First-principles data

We ran DFT-r2SCAN on Mn2NiPt6 (space group Fmmm) and found that its unit cell volume is 521.3 Å³ and its number of atoms in the cell is 36.
When monoclinic Ca2GePt2 (space group C2/c, #15) is calculated with DFT-PBE, the cell volume V (Z = 4) is 430.4 Å³.
When monoclinic ordered Si0.5Ge0.5 (space group P21, #4) is calculated with Tersoff (force field), the unit cell volume (12 atoms) is 237.8 Å³.
When B2 cobalt monoaluminide (space group Pm-3m, #221) is calculated with DFT-PBEsol, the unit cell volume is 22.49 Å³ and the number of formula units Z is 1.